HSE06 hybrid DFT gives CaBi2HfO6 (space group P-6m2) an absorption edge at α = 10 μm⁻¹ of 3.757 eV, a 589 nm reflectivity of 16.27 %, an optical constant n at 589 nm of 2.347, an extinction coefficient κ (λ = 589 nm) of 0.095, an optical constant n at 193 nm of 2.513 and an extinction coefficient κ (λ = 193 nm) of 1.622.
RPA@r2SCAN gives V2MoW (space group Pmmm) an energy of mixing ΔE_mix (reference states: VMo and VW, both in space group Cmmm) of -4.176 meV per atom.
r2SCAN with HSE06 band edges predicts that a Sn-on-As substitution (Sn_As) in IrSbAs (space group P2_1/c) (at the allowed chemical potentials that minimize its formation energy) has a defect formation energy of the 0 charge state for E_F at the valence band edge of 1.06 eV and a defect formation energy of the -1 charge state for E_F at the valence band edge of 1.07 eV.
r2SCAN+rVV10 gives YTe2 (space group P4/nmm) a Δa/a (%) per 1% ΔV/V of 0.33 and a percent change in lattice parameter c per 1% change in volume of 0.35.
r2SCAN meta-GGA gives BaRhRuO6 (space group P312) (T = 600 K) an a-axis phonon thermal conductivity κ_ph of 3.5 W/m-K, a κ_ph ∥ b of 3.5 W/m-K and a κ_ph ∥ c of 1.4 W/m-K.
BEEF-vdW gives KLaI4 (space group P4/mmm) a heat of formation of -1.7 eV atom⁻¹.
r2SCAN+rVV10 gives Na2BeTe2 (space group Ibam) an average Na Bader charge of 0.85 e, an average Be Bader charge of 1.53 e and an average Te Bader charge of -1.61 e.
r2SCAN meta-GGA gives LaPt2Zn3 (space group C2/m) a ρλ along the worst axis of 30.1 ×10⁻¹⁶ Ω m².